Calculated properties

S2Sb5Se5 (space group C2/m) | r²SCAN+rVV10 (remark: elastically unstable) | single-crystal elastic constant C44 1.5 GPa | single-crystal elastic constant C55 10.6 GPa | single-crystal elastic constant C66 21.1 GPa | single-crystal elastic constant C15 -1.8 GPa | single-crystal elastic constant C25 -1.4 GPa | single-crystal elastic constant C35 -1.8 GPa
SiGe4C (space group P3m1), at 6 GPa | HSE06 | DOS near EF (about ±0.2 eV) 0.051 states/eV per atom
AgInGeSe4 (space group I-4) | AM05 | theoretical band gap 0.86 eV [lab value: AgInGeSe4 (tetragonal): band gap 1.58 eV]
MgO (space group I4/m) | r²SCAN+U | theoretical band gap 3.89 eV [lab value: MgO (rock-salt, Fm-3m): band gap 7.8 eV (approximate)]
Al2N5Sc2Y (space group C2/m), +1% (001) biaxial strain | r²SCAN | unit-cell parameter a 5.477 angstrom | lattice parameter b 15.89 angstrom | cell length c 5.399 angstrom | ρ 4.537 g/cm^3 | average distance from each atom to its closest neighbor 2.142 angstrom | distance from scandium to the closest atom in its first coordination shell 2.183 angstrom
Pd6SiY (space group P4/mmm) | HSE06 (remark: doubtful: it includes the strain energy of another functional's geometry) | ΔEf -0.79 eV/atom
GdIO4Sb2 (space group P4/mmm) | r²SCAN | max. atomic moment 6.88 Bohr magnetons | μ0M 0.00 T | energy by which FM order is favored over the best competing order -1 meV per magnetic atom
Pm-3n V3Sn(110) on Ia-3 In2O3(110) | r²SCAN+rVV10 (remark: this method failed a lab check: work of separation) | ideal work of separation 4.39 J m⁻²
Cu4ScZn2 (space group I4/mmm) | r²SCAN | Sc-3d N(EF) per eV per Sc atom 1.26 | Cu-3d N(EF) per eV per Cu atom 0.097 | Zn-3d N(EF) per eV per Zn atom 0.010
Au6InSb (space group P4/mmm) | r²SCAN | reflectivity at 450 nm 67 % | reflectivity at 550 nm 70 % | reflectivity at 633 nm 74 % | reflectivity at 650 nm 74 %
AsB8P3Sb4 (space group C2) | PET-OMAD-S (machine-learned potential) | bulk modulus K 128 GPa
Pd2Sn3 (space group P-3m1), same cell size and shape as Pd2Ga3 | r²SCAN | lowest optical phonon frequency at Γ (imaginary shown as negative) 106.2 cm-1
Ti2CoNiSi2 (space group R3m), +3% biaxial strain in the (0001) plane | PET-OMAD-S (machine-learned potential) | elastic strain energy 15.98 meV/atom | average in-plane stress (tensile positive) 5.359 GPa
a-Co75Fe11B14 | r²SCAN (remark: a learned potential made the glass) | harmonic heat capacity at 100 K 0.230 J/g·K | harmonic heat capacity at 150 K 0.321 J/g·K | harmonic heat capacity at 200 K 0.373 J/g·K | harmonic heat capacity at 250 K 0.404 J/g·K | harmonic heat capacity at 300 K 0.424 J/g·K | harmonic heat capacity at 400 K 0.447 J/g·K
AcS4Y2 (space group Cmcm) | r²SCAN | ε2 at 3 eV excluding the intraband (Drude) term 0.37 | ε2 at 5 eV excluding the intraband (Drude) term 6.4
Ca2IrP2Pd (space group Pmc21) | r²SCAN | distance between the nearest iridium and phosphorus atoms 2.23 angstrom | distance between the nearest palladium and phosphorus atoms 2.29 angstrom | distance between the nearest calcium and phosphorus atoms 2.95 angstrom
Br2H12Sr7 (space group P-6) | r²SCAN (remark: signs depend on the cell's orientation) | piezoelectric polarisation per unit strain, e11 0.10 C/m² | piezoelectric polarisation per unit strain, e22 0.07 C/m²
Ga4GeMg2N8Sn (space group Amm2) | HSE06 | theoretical band gap 2.05 eV
In2O7Ti2 (space group C2/m), interstitial H, under the most favorable growth conditions for the defect | r²SCAN with HSE06 band edges | defect formation energy at the valence band maximum (q = +1) -2.34 eV | defect formation energy at the valence band maximum (q = 0) 1.62 eV | defect formation energy at the valence band maximum (q = -1) 6.11 eV
MnRh9Ta2 (space group P4/mmm) | r²SCAN | density of states at the Fermi energy including spin-orbit interaction 0.70 per eV per atom | cohesive energy including spin-orbit coupling 5.97 eV/atom
Ag2Cs4PSb (space group Amm2) | r²SCAN+rVV10 | bulk modulus K 19 GPa
åkermanite-type CoO7Si2Sr2 | r²SCAN+U and HSE06 | electronic contribution to the dielectric constant 2.80 | ionic contribution to the dielectric constant 5.46 | optical index n 1.67 | birefringence Δn 0.023 | electronic zero-frequency reflectivity R(0) 0.064 | electronic polarizability 14.9 Å³ per formula unit [lab value: refractive index 1.6487 (at 589 nm, middle principal value)]
Cd2F5Na (space group Cmcm) | r²SCAN | theoretical smallest direct gap 4.25 eV
FeNi(001)/Cu(100) junction, lattice match 4 | r²SCAN+rVV10 | ideal work of separation 3.57 J m⁻² | minimum interfacial distance 2.35 angstrom | work function difference (film minus the substrate) 0.196 eV